| Formula | Symmetry | Method | Result |
|---|---|---|---|
| ZrS | No. 129 | GGA-PBE | unit cell volume 72.11 Å³; number of formula units Z 2 |
| HfZrGeSiO₈ | No. 6 | SevenNet-l3i5+D3(BJ) (machine-learned potential) | unit cell volume 128.8 Å³; number of formula units Z 1 |
| MnNiAlSi | No. 216 | GGA-PBE | unit cell volume 183.1 Å³; number of atoms in the cell 16 |
| alpha-MgSO₄ | - | r²SCAN | unit cell volume 261.7 Å³; number of formula units Z 4 |
| Se | No. 221 | PBE+D3(BJ) | unit cell volume (1 atom) 21.69 Å³; volume per atom 21.69 Å³ |
| AgCrWS₄ | No. 10 | GGA-PBE | unit cell volume (Z = 1) 143.4 Å³ |
| Sc₂AgZn | No. 63 | AM05 | unit cell volume 300.9 Å³; number of atoms in the cell 16 |
| S | No. 154 | r2SCAN+rVV10 | unit cell volume (9 atoms) 213.8 Å³ |
| Ag₂CdGeS₄ | No. 121 | r²SCAN | unit cell volume 368.0 Å³; number of atoms in the cell 16; volume per atom 23.00 Å³ |
| ZnSiS₃ | No. 148 | r2SCAN+D3(BJ)-ATM | unit cell volume (hexagonal axes, 30 atoms) 537.0 Å³; volume per atom 17.90 Å³ |
| KNiCoTe₂ | No. 119 | r2SCAN+rVV10 | unit cell volume (Z = 2) 237.2 Å³ |
| ZrSiO₄ | No. 216 | LDA | unit cell volume (24 atoms) 547.7 Å³ |
| ZrB₃ | No. 191 | r²SCAN | unit cell volume (12 atoms) 120.4 Å³; volume per atom 10.03 Å³ |
| γ-TiH | No. 131 | rev-vdW-DF2 | unit cell volume 39.54 Å³; number of formula units Z 2; volume per atom 9.884 Å³ |
| Rb2MnF4 | I4/mmm | GGA-PBEsol | unit cell volume 243.6 Å³; number of atoms in the cell 14; volume per atom 17.40 Å³ |
| TaIrRhIn | I-4m2 | GGA-PBEsol | unit cell volume (Z = 2) 126.8 Å³ |